Simulation summary

1. LiGaSbH in P3m1: vdW-DF2 unit cell volume 90.03 Å³, number of atoms in the cell 4
2. Sc-Pd-Au compound Sc₄Pd₃Au in Pm, monoclinic: r²SCAN+D3(BJ)-ATM unit cell volume 149.8 Å³, number of atoms in the cell 8
3. Ba2TeSe2S in P1: optB88-vdW volume of the conventional unit cell (6 atoms) 210.9 Å³, volume per atom 35.15 Å³
4. NbWCAs in Pmma: PBEsol volume of the conventional unit cell 111.8 Å³, number of formula units Z 2, volume per atom 13.98 Å³
5. Ir-Rh-Pt compound IrRh₃Pt₁₂ in Imm2, orthorhombic: PBEsol cell volume 506.6 Å³, number of formula units Z 2
6. P-Ti₃AlC: SCAN+rVV10 unit-cell volume 71.98 Å³, number of formula units Z 1, volume per atom 14.40 Å³
7. potassium beryllium phosphide (K₄BeP₂) in R-3m, rhombohedral: PBEsol+D3(BJ) conventional cell volume (hexagonal axes, Z = 3) 618.3 Å³
8. Eu2Pt in Fm-3m: PBEsol volume of the conventional unit cell (12 atoms) 340.7 Å³
9. SbSiSe in P-1, triclinic: r²SCAN+rVV10 cell volume V (6 atoms) 169.7 Å³
10. chalcopyrite ZnSnN₂ in I-42d, tetragonal: PET-OMat-S (machine-learned potential) unit cell volume 223.1 Å³, number of atoms in the cell 16
11. In₃P₂As in Cm, monoclinic: PET-OMat-S+D3(BJ) (machine-learned potential) cell volume V (24 atoms) 636.9 Å³
12. Ti-Nb-Ru compound TiNbRu₂ in P4/mmm, tetragonal: PBEsol unit cell volume (4 atoms) 59.27 Å³
13. rubidium protactinium sulfide (RbPaS₃) in Cmcm, orthorhombic: HSEsol unit-cell volume 554.2 Å³, number of formula units Z 4
14. Cu-Mg compound Cu₅Mg in R32, rhombohedral: SOGGA volume of the conventional unit cell (hexagonal axes, Z = 3) 219.2 Å³, volume per atom 12.18 Å³
15. Lu2ScNbO7 in Cmcm: MACE-MPA-0 (machine-learned potential) conventional cell volume (44 atoms) 550.2 Å³
16. Sn₂Cd₃SSe₄ in Imm2, orthorhombic: PBEsol cell volume (Z = 2) 590.2 Å³
17. Tb2NiZnGe2H4 in P-6m2: r2SCAN cell volume V (10 atoms) 121.5 Å³
18. Na4SrTe2F2 in P4/mmm: SevenNet-0+D3(BJ) (machine-learned potential) unit cell volume (Z = 1) 279.7 Å³, volume per atom 31.08 Å³
19. rock-salt LaSb in Fm-3m, cubic: PBE+D3 unit cell volume 270.3 Å³, number of formula units Z 4
20. KPd3In2 in P6/mmm: r2SCAN unit-cell volume (Z = 1) 127.9 Å³
21. lithium iodide (LiI) in Fm-3m, cubic: PBE unit-cell volume 218.2 Å³, number of atoms in the cell 8
22. yttrium tantalum oxide (YTaO₄) in I4₁/amd, tetragonal: r2SCAN unit cell volume 350.6 Å³, number of atoms in the cell 24, volume per atom 14.61 Å³
23. Mo-Rh-Cu compound MoRh₂Cu in I4/mmm, tetragonal: PBEsol (remark: doubtful: it relaxed to a cell whose proportions differ from the given one's by over 8%) volume of the conventional unit cell 107.2 Å³, number of formula units Z 2, volume per atom 13.40 Å³
24. Co-Cu compound CoCu in P-6m2, hexagonal: MACE-MPA-0 (machine-learned potential) cell volume 22.88 Å³, number of formula units Z 1
25. Co-Pd compound CoPd₈ in I4/mmm, tetragonal: PBEsol unit cell volume (Z = 2) 255.3 Å³
26. Fe5Pt2 in C2/m: PBEsol unit cell volume (Z = 2) 177.1 Å³
27. indium aluminum nitride (In₄AlN₅) in I-4m2, tetragonal: GFN1-xTB (tight binding) cell volume V 324.2 Å³, number of formula units Z 2
28. ordered MgSe₀.₂₅Te₀.₇₅ in R3m, rhombohedral: r2SCAN cell volume V (hexagonal axes) 763.5 Å³, number of atoms in the cell 24
29. zircon-type BiVO₄: r²SCAN+U volume of the unit cell 343.7 Å³, number of atoms in the cell 24
30. KScN2I2 in P4/mbm: optB88-vdW volume of the conventional unit cell (12 atoms) 368.8 Å³
31. Pt-Ni compound PtNi₂ in I4/mmm, tetragonal: rev-vdW-DF2 volume of the unit cell (Z = 2) 74.31 Å³, volume per atom 12.38 Å³
32. Pb₅Ge₃O₁₁ in P3, trigonal: HSE06 unit-cell volume (Z = 3) 1009 Å³